According to r²SCAN, karrooite (MgTi2O5) [Cmcm] has a mean linear thermal expansion at 300 K in the full quasi-harmonic approximation by r2SCAN of 7.4 10⁻⁶/K and a share of the positive part of the expansion at 300 K that modes with a negative Grüneisen parameter cancel, by r2SCAN of 5 %. In experiments on it, the linear thermal expansion coefficient is 8.22 10⁻⁶/K (298 to 773 K).

According to r²SCAN, CuInSnSe4 [I-4] has a mean linear thermal expansion at 300 K in the full quasi-harmonic approximation by r2SCAN of 11.0 10⁻⁶/K and a share of the positive part of the expansion at 300 K that modes with a negative Grüneisen parameter cancel, by r2SCAN of 2 %.